{"formula": "YMnPO", "sg": "R-3m", "xc": "r2SCAN meta-GGA", "volume of the conventional unit cell (hexagonal axes, 24 atoms) [Å³]": 397.9, "volume per atom [Å³]": 16.58}
{"formula": "Pd4Cu3", "sg": "R3", "xc": "SevenNet-0 (machine-learned potential)", "unit cell volume (hexagonal axes, 21 atoms) [Å³]": 294.5}
{"formula": "VSO3", "sg": "Pnma", "xc": "GGA-PBE", "unit cell volume (Z = 4) [Å³]": 226.2}
{"formula": "Nb3Fe3Be2B", "sg": "P-62m", "xc": "r2SCAN meta-GGA", "volume of the conventional unit cell (Z = 1) [Å³]": 105.9}
{"formula": "HoPt3", "sg": "Pm-3m", "xc": "BEEF-vdW", "volume of the conventional unit cell [Å³]": 70.76, "number of formula units Z": 1}
{"formula": "BaSbBiO6", "sg": "P312", "xc": "GGA-PBEsol", "unit cell volume [Å³]": 148.7, "number of atoms in the cell": 9}
{"formula": "BeHgZn3Se5", "sg": "Imm2", "xc": "PET-OMAD-S (machine-learned potential)", "conventional cell volume [Å³]": 447.0, "number of atoms in the cell": 20, "volume per atom [Å³]": 22.35}
{"formula": "EuMn4B4", "sg": "P42/n", "xc": "PBE+U", "volume of the conventional unit cell (Z = 2) [Å³]": 200.9}
{"formula": "HgTl2SnI4", "sg": "C2/m", "xc": "r²SCAN+SOC", "cell volume V [Å³]": 632.2, "number of atoms in the cell": 16, "volume per atom [Å³]": 39.51}
{"formula": "ThRh2Au", "sg": "P4/mmm", "xc": "r2SCAN meta-GGA", "volume of the unit cell [Å³]": 73.08, "number of formula units Z": 1, "volume per atom [Å³]": 18.27}
{"formula": "BaNi3Zn2", "sg": "P6/mmm", "xc": "MACE-MPA-0 (machine-learned potential)", "unit cell volume (6 atoms) [Å³]": 101.4, "volume per atom [Å³]": 16.90}
{"formula": "Sr4PdAu3Zn4", "sg": "Pm", "xc": "HSE06 hybrid DFT", "cell volume V (Z = 1) [Å³]": 287.2, "volume per atom [Å³]": 23.94}
{"formula": "TeMoO6", "sg": "P4cc", "xc": "GGA-PBEsol", "cell volume V [Å³]": 210.4, "number of formula units Z": 2, "volume per atom [Å³]": 13.15}
{"formula": "PbSiN2", "sg": "I-42d", "xc": "r2SCAN meta-GGA", "volume of the unit cell [Å³]": 217.1, "number of formula units Z": 4, "volume per atom [Å³]": 13.57}
{"formula": "anosovite-type Ta3N5", "xc": "revTPSS", "unit cell volume [Å³]": 410.6, "number of atoms in the cell": 32}
{"formula": "Ga3Al2N3Sb2", "sg": "Cm", "xc": "GGA-PBEsol", "unit-cell volume [Å³]": 345.0, "number of formula units Z": 2, "volume per atom [Å³]": 17.25}
{"formula": "SnTiS2Te2", "sg": "Pm", "xc": "optB88-vdW", "volume of the conventional unit cell (Z = 1) [Å³]": 165.3}
{"formula": "Sc5SbTe4", "sg": "I4/m", "xc": "r²SCAN+rVV10", "cell volume (Z = 2) [Å³]": 503.6}
{"formula": "WPd3Cu2", "sg": "P4/mmm", "xc": "EAM (force field)", "unit cell volume [Å³]": 87.60, "number of atoms in the cell": 6}
{"formula": "MgHgTe2", "sg": "Amm2", "xc": "HSE06 hybrid DFT", "volume of the unit cell (16 atoms) [Å³]": 558.2, "volume per atom [Å³]": 34.88}
{"formula": "Rb2KZrOF5", "sg": "I4mm", "xc": "r2SCAN meta-GGA", "unit-cell volume (20 atoms) [Å³]": 383.2, "volume per atom [Å³]": 19.16}
{"formula": "Y2Se3", "sg": "C2/c", "xc": "r²SCAN+rVV10", "cell volume V (20 atoms) [Å³]": 569.2, "volume per atom [Å³]": 28.46}
{"formula": "BaCaFeSe3", "sg": "Cmcm", "xc": "r²SCAN+rVV10", "unit cell volume [Å³]": 646.3, "number of formula units Z": 4}
{"formula": "ScAlN2", "sg": "P4/mmm", "xc": "r2SCAN meta-GGA", "unit cell volume [Å³]": 40.21, "number of formula units Z": 1}